DFT results

## C₁₈H₁₃AuFP (P1̄)
r2SCAN+rVV10 results
energy above hull: 217 meV/atom
cohesive energy: 5.23 eV/atom
density: 2.21 g/cm³
formation energy with spin-orbit coupling: -0.011 eV/atom

## MgNiRh2C (P4/mmm)
r2SCAN results
resistivity times mean free path along worst axis: 56.2 ×10⁻¹⁶ Ω m²

## Y2In (P63/mmc)
SevenNet-l3i5 (machine-learned potential) results
lowest optical phonon at the zone centre (negative if imaginary): 34.03 cm⁻¹

## R-3m HgIn(10-14) on I-42d CuGaTe2(103)
r2SCAN+rVV10 results
remark: this method failed a lab check: work of separation
work of separation: 0.849 J/m²

## Sr₃Rh₄Sn₄ (I4̄3m)
r2SCAN results
elastic constant (C11): 127 GPa
elastic constant (C12): 65.9 GPa
elastic constant (C44): 33.5 GPa

## Co2Zr3B2N3 (I4/mmm)
r2SCAN results
interband ε2 (0.5 eV): 9.0
interband ε2 (0.75 eV): 18
interband ε2 (1 eV): 17
interband ε2 (1.25 eV): 12
interband ε2 (1.5 eV): 11
interband ε2 (2 eV): 11

## beta-Sn (I4₁/amd), uniaxially strained by +1.5% along [100], zero transverse strain
optB88-vdW results
lowest optical phonon at the zone centre (negative if imaginary): 38.60 cm⁻¹

## Eu2B5O9(OH)·H2O (P1)
r2SCAN results
mean electron effective mass: 0.59 electron masses